First-principles data

NaV₂F₆ (Pmn2₁, no. 31) was studied in r²SCAN+U, where its total spin moment equals 5.00 μB per formula unit.

ferroelectric LiNbO3 (R3c) was studied in PBE0, where its total magnetic moment per formula unit equals 0.00 μB.

Within DFT (r2SCAN), Zr4Co3 (C2/m) is found to have a magnetic moment per formula unit of 0.00 μB.

Within DFT (r2SCAN), Zn₅O₄F₂ (Pmn2₁, no. 31) is found to have a magnetic moment of 0.00 μB/formula unit.